First-principles data

Within r2SCAN, ordered ZnS0.25Se0.75 (#8) (-0.5% biaxial strain parallel to (001)) is found to have a cell volume per atom of 22 Å3/atom.
Within r2SCAN, In4SnSe8 (#160) (uniaxial ε_[1-100] = +3%, ε_⊥ = 0) is found to have a DOS within ~0.4 eV of E_F of 0.369 states/eV per atom, a strain energy of 5.172 meV atom⁻¹ and a uniaxial stress (+ tensile, − compressive) of 2.009 GPa.
Cr2MnSi6 (C222) was studied in r2SCAN, where its net spin moment equals 0.0 μ_B/atom.
The (11-23) facet of HoAl3(BO3)4 (#155) (outermost layer 3 O, subsurface B, from the bulk band edges) was studied in r2SCAN (remark: 4f levels left out), where its VBM depth below vacuum equals 7.6 eV.
Within r2SCAN, Pt5Cu2 (#15) is found to have an average atomic basin volume of platinum from Bader analysis of 16.0 Å^3 and an average atomic basin volume of copper from Bader analysis of 10.2 Å^3.
Cr3RhAs4 (#10) was studied in r2SCAN, where its K_0 equals 114 GPa.
La2Ir4ZnSb3 (#115) was studied in r2SCAN, where its K_0 equals 145 GPa.
antiperovskite Ti3InC (Pm-3m) was studied in r2SCAN, where its shear modulus equals 99 GPa and its modulus of elasticity equals 245 GPa.